Calculated properties

## alpha-dibismuth trimolybdenum dodecaoxide, H_i, growth conditions most conducive to defect formation
r2SCAN with HSE06 band edges results
formation energy with Fermi level in mid gap: -0.18 eV

## orthorhombic BiCuPtS3 in P212121, V_Bi, growth conditions most conducive to defect formation
r2SCAN with HSE06 band edges results
formation energy with Fermi level in mid gap: 1.89 eV

## monoclinic BaGa2Ge2O8 in P21/c, V_O, Wyckoff site 4e at 0.01, 0.08, 0.3, growth conditions giving the lowest defect formation energy
r2SCAN with HSE06 band edges results
remark: further charges may be stable
formation energy with Fermi level in mid gap: 0.77 eV

## orthorhombic BaCu4S3 in Cmcm, Pm_Cu, Wyckoff position 8f (0, 0.09, 0.52), at the chemical potential limit most favorable to the defect
r2SCAN with HSE06 band edges results
remark: further charges may be stable; The perfect crystal gains by a distortion that a defect or a carrier set off in another calculation, so it is probably unstable at 0 K, and these numbers are for the undistorted form
formation energy with Fermi level in mid gap: 1.91 eV

## AgZn2InS4 in I-42m, Mg on In's site, in the growth that favours it most
r2SCAN with HSE06 band edges results
remark: further charges may be stable
formation energy with Fermi level in mid gap: 0.29 eV

## rhombohedral PbSnTe2 in R3m, Te_Sn, growth conditions most conducive to defect formation
r2SCAN+rVV10 with HSE06 band edges results
remark: further charges may be stable
formation energy with Fermi level in mid gap: 0.90 eV

## monoclinic calcium dihydrogen pyrophosphate in C2/c, Ca_i, growth conditions most conducive to defect formation
r2SCAN with HSE06 band edges results
remark: further charges may be stable
formation energy with Fermi level in mid gap: 4.01 eV

## rhombohedral CdGaAsS in R3m, Li_Cd, growth conditions most conducive to defect formation
r2SCAN with HSE06 band edges results
remark: further charges may be stable
formation energy with Fermi level in mid gap: 0.48 eV

## double perovskite La2ZnPtO6, Eu_La, growth conditions most conducive to defect formation
r2SCAN with HSE06 band edges results
formation energy with Fermi level in mid gap: 0.16 eV

## cubic zirconium oxide sulfide, Al_Zr, growth conditions most conducive to defect formation
r2SCAN with HSE06 band edges results
remark: further charges may be stable
formation energy with Fermi level in mid gap: 1.97 eV

## antiferrodistortive strontium titanium trioxide, V_O, Wyck. 4a, frac. coords. 0 0 0.25, most defect-favoring growth limit
r2SCAN with HSE06 band edges results
remark: further charges may be stable; By its imaginary polar vibration the perfect crystal would distort at 0 K, and these numbers are for the undistorted form
formation energy with Fermi level in mid gap: -3.05 eV

## monoclinic MgZn2(AsO4)2 in P21/c, V_O, Wyckoff site 4e at 0.28, 0.64, 0.46, growth conditions giving the lowest defect formation energy
r2SCAN with HSE06 band edges results
remark: further charges may be stable
formation energy with Fermi level in mid gap: 1.06 eV

## tetragonal AgMg2AlTe4 in I-42m, H_i, growth conditions most conducive to defect formation
r2SCAN+rVV10 with HSE06 band edges results
formation energy with Fermi level in mid gap: 1.69 eV

## monoclinic NbSeCl3 in P2/c, V_Nb, growth conditions most conducive to defect formation
r2SCAN+rVV10 with HSE06 band edges results
formation energy with Fermi level in mid gap: 1.73 eV

## Rb2SbB3O8 in P21/c, F on O's site, site 4e at 0.05 0.65 0.71, in the growth that favours it most
r2SCAN with HSE06 band edges results
formation energy with Fermi level in mid gap: 0.56 eV

## tetragonal Cd2SnSiP4 in I-4, In_Cd, Wyck. 2a, frac. coords. 0 0 0, most defect-favoring growth limit
r2SCAN with HSE06 band edges results
formation energy with Fermi level in mid gap: 0.12 eV

## YCuSe2 in P2/m, Mg on Y's site, site 1a at 0 0 0, in the growth that favours it most
r2SCAN with HSE06 band edges results
formation energy with Fermi level in mid gap: 0.36 eV

## 4H-carborundum in P63mc, vanadium dopant on a carbon site, Wyck. 2a, frac. coords. 0 0 0.19, most defect-favoring growth limit
r2SCAN with HSE06 band edges results
formation energy with Fermi level in mid gap: 7.46 eV

## antifluorite Mg2Sn in Fm-3m, In on Sn's site, in the growth that favours it most
r2SCAN with HSE06 band edges results
remark: further charges may be stable
formation energy with Fermi level in mid gap: 0.27 eV

## cubic ordered Ga0.25Al0.75P in P-43m, Al_Ga, growth conditions most conducive to defect formation
r2SCAN with HSE06 band edges results
formation energy with Fermi level in mid gap: -0.03 eV

## tetragonal Cu2GaAlSe4 in I-42m, Mg_Al, growth conditions most conducive to defect formation
r2SCAN with HSE06 band edges results
remark: further charges may be stable
formation energy with Fermi level in mid gap: 0.07 eV

## Ag2MgSnS4 in I-4, Al on Mg's site, in the growth that favours it most
r2SCAN with HSE06 band edges results
remark: further charges may be stable
formation energy with Fermi level in mid gap: 0.31 eV

## monoclinic CuAuSe4 in P21/m, I_Se, Wyckoff site 2e at 0.65, 0.25, 0.07, growth conditions giving the lowest defect formation energy
r2SCAN with HSE06 band edges results
remark: further charges may be stable
formation energy with Fermi level in mid gap: 1.57 eV

## Y2Se3 in Fddd, As on Se's site, site 32h at 0.12 0.37 0.21, in the growth that favours it most
r2SCAN+rVV10 with HSE06 band edges results
formation energy with Fermi level in mid gap: 1.42 eV